1. SrCaCr2O8 (I-4m2, no. 119): r2SCAN meta-GGA energy separation between the two highest valence bands 0.01 eV
2. CsYMo2O8 (P2/c, no. 13): r2SCAN meta-GGA energy separation between the two highest valence bands 0.00 eV
3. Cs2Rb2TeSe (P4mm, no. 99): r2SCAN+rVV10 energy separation between the two highest valence bands 0.00 eV
4. C26H6F4N4S4 (P-1, no. 2): r2SCAN+rVV10 energy separation between the two highest valence bands 0.21 eV
5. C14H20ClIrN2S (P-1, no. 2): r2SCAN+rVV10 energy separation between the two highest valence bands 0.01 eV
6. HfP2O6Cl2 (P-3m1, no. 164): r2SCAN+rVV10 energy separation between the two highest valence bands 0.16 eV
7. CdZnO2 (Cm): r2SCAN meta-GGA energy separation between the two highest valence bands 0.30 eV
8. C22H30CdCl2N10O6S2 (P-1): r2SCAN+rVV10 energy separation between the two highest valence bands 0.03 eV